## CdInSbTe [R3m]
r2SCAN+rVV10 results
unit cell volume (hexagonal axes, 12 atoms): 416.2 Å³

## LaRuIrAsP [C222]
PBEsol results
unit cell volume (Z = 4): 363.5 Å³